{"formula": "Ag5TeSe4", "sg": "P-1", "xc": "r2SCAN meta-GGA", "calculated E_g (with SOC) [eV]": 0.00}